First-principles data

O3-NaScO2 (space group R-3m) | PBE | unit cell volume (hexagonal axes, Z = 3) 143.5 Å³
perovskite BaZrS3 (space group Pnma) | r2SCAN | unit cell volume (20 atoms) 495.6 Å³
LiNdS2 (space group Pm) | r2SCAN | unit cell volume (Z = 4) 365.0 Å³ | volume per atom 22.81 Å³
zinc-blende CuCl | r2SCAN | unit cell volume 153.8 Å³ | number of formula units Z 4
Sn7Si (space group P-43m) | r2SCAN | unit cell volume 265.2 Å³ | number of formula units Z 1
ordered Sr0.5Ca0.5TiO3 (space group I-42m) | rigid-ion Morse (force field) | unit cell volume (20 atoms) 234.1 Å³
SiGe5P8 (space group Pm) | PET-OMat-S (machine-learned potential) | unit cell volume 325.5 Å³ | number of formula units Z 1
KLiMnO2 (space group C2/m) | PBE+U | unit cell volume (Z = 4) 282.2 Å³